Computed values

DFT-r2SCAN predicts that a (010) slab of B4PAs2Sb (space group Cm) (8.5-Å-thick slab) has a surface ionization energy of 5.40 eV.
r2SCAN + SOC predicts that CsTl (space group Fddd) has a valence spin splitting of 0.00 meV, a valence spin splitting coefficient α of 0.00 eV Å, a conduction spin splitting of 0.00 meV and a conduction spin splitting coefficient α of 0.00 eV Å.
r2SCAN and r2SCAN+rVV10 predicts that Se3S2 (space group Cc) has an electronic permittivity of 5.32, an ionic permittivity of 0.37, a refractive index of 2.31, a birefringence of 0.555, a reflectance below the gap of 0.156 and an electronic polarisability of 22.9 Å³ per formula unit.
DFT-r2SCAN predicts that the (-121) surface of Li4TeO5 (space group P-1) (ending in 0.5 O (out of Li4TeO5) over Li4TeO4.5 (out of Li4TeO5) and Li4TeO5) has an outer atoms move out from slab middle (O) of 0.11 Å.
Meep, on r2SCAN with the gap of HSE06 gives T′-phase Sm2CuO4 a contrast of the mask's dense lines of 99.6 % and a mask's difference in best focus between two pitches of 24.6 nm.
DFT-HSE06 predicts that a substitutional Mg impurity at the Ag site (MgAg) in RbAgHgSe2 (space group C2/m) (substitution level 1/6) has a calculated widest gap near the Fermi level of 0.848 eV and a calculated gap between filled and empty levels of 0.000 eV.
DFT-r2SCAN gives Ba2B2O5 (space group P-1) an elastic constant (C45) of 6.4 GPa, an elastic constant (C46) of 6.1 GPa and an elastic constant (C56) of 4.4 GPa.
vdW-DF3-opt2 gives a substitutional Cu impurity at the Zn site (CuZn) in stannite Ag2ZnSnTe4 (substitution level 1/4) (remark: doubtful: it includes the strain energy of another functional's geometry) a substitution energy of 0.70 eV.
r2SCAN+rVV10 predicts that HgV2Te4 (space group C2/m) has an energy of formation of -0.38 eV/atom.
DFT-r2SCAN predicts that a (001) slab of Sr2IrO4 (space group I41/acd) (O-terminated, with Sr beneath) has a moment within spheres of topmost atoms (Ir) of 0.42 μB.
PBEsol+DMFT gives MgMnBr6 (space group P312) a largest lasting moment of a d shell in the paramagnet of 3.339 μB and a largest instantaneous moment of a d shell of 3.545 μB.
DFT-r2SCAN gives PbCrO4 (space group Pnma) an electrons per atom (filled shells, O 2p) of 4.7 and a band centre from the valence band top (filled shells, O 2p) of -2.49 eV.
DFT-r2SCAN predicts that HfCo4Sn (space group F-43m) has a states at the Fermi level per eV per atom of its element (Hf 5d) of 0.16, a states at the Fermi level per eV per atom of its element (Co 3d) of 1.45, a states at the Fermi level per eV per atom of its element (Sn 5s) of 0.022 and a states at the Fermi level per eV per atom of its element (Sn 5p) of 0.065.
DFT-r2SCAN gives AgCrUS4 (space group Imma) a plasma frequency of 0.33 eV, a rms Fermi velocity of 1.38 ×10⁵ m/s, a resistivity times mean free path of 710 ×10⁻¹⁶ Ω m², a lowest plasma frequency of 0.26 eV, a highest plasma frequency of 0.43 eV and a resistivity times mean free path along best axis of 409 ×10⁻¹⁶ Ω m².
r2SCAN+rVV10 predicts that FrYCuS3 (space group Cmcm) has a states at Fermi level with spin-orbit coupling of 0.36 per eV per atom.
DFT-r2SCAN predicts that BiMgIn2O6 (space group R3) has an electrons per atom (filled shells, Bi 6s) of 1.5, a band centre from the valence band top (filled shells, Bi 6s) of -8.96 eV, an electrons per atom (filled shells, Bi 6p) of 1.2, a band centre from the valence band top (filled shells, Bi 6p) of -4.62 eV, an electrons per atom (filled shells, In 5s) of 0.6 and a band centre from the valence band top (filled shells, In 5s) of -5.82 eV.
DFT-r2SCAN gives Nb2RuZn3 (space group P63/mmc) an interband ε2 (0.5 eV) of 93, an interband ε2 (0.75 eV) of 65, an interband ε2 (1 eV) of 58, an interband ε2 (1.25 eV) of 52, an interband ε2 (1.5 eV) of 33 and an interband ε2 (2 eV) of 27.
DFT-r2SCAN predicts that HfCoAs (space group F-43m) has a bulk over shear modulus of 1.84, a longitudinal sound speed of 5.22 km/s, a transverse sound speed of 2.93 km/s, a mean sound speed of 3.26 km/s, a Debye temperature of 386 K and a minimum lattice thermal conductivity of 0.97 W/(m K).
DFT-r2SCAN predicts that Gd2US5 (space group Pnma) (remark: the magnetic order is undecided) has a net moment of 0.25 μB/atom.
DFT-PBEsol predicts that Sr2Sc2O5 (space group P4/mmm) (in the Ba2Sc2O5 lattice) has a lowest optical phonon at the zone centre (negative if imaginary) of -86.98 cm⁻¹, a mean electronic relative permittivity of 4.271, a long-wavelength refractive index (mean over directions) of 2.067 and a birefringence (extraordinary less ordinary index) of -0.060.
DFT-r2SCAN predicts that Ti2Ni21B6 (space group Fm-3m) (remark: metallic, and in good metals electrons carry most of the heat) has a bulk over shear modulus of 2.45, a longitudinal sound speed of 6.82 km/s, a transverse sound speed of 3.51 km/s, a mean sound speed of 3.93 km/s, a Debye temperature of 549 K and a minimum lattice thermal conductivity of 1.7 W/(m K).
DFT-HSE06 predicts that Ca on Y's site next to Si on Y's site in cubic Y2O3 (space group Ia-3) has a transition level above valence band (+1/0) of 1.06 eV, a transition level below conduction band (+1/0) of 4.60 eV, a transition level above valence band (0/-2) of 4.98 eV and a transition level below conduction band (0/-2) of 0.68 eV.
DFT-r2SCAN gives Ba2AgO2F (space group R-3m) a volume of 22.6 Å³/atom.
r2SCAN+D3(BJ)-ATM gives C8H10ClNO (space group P-1) a volume of 9.2 Å³/atom.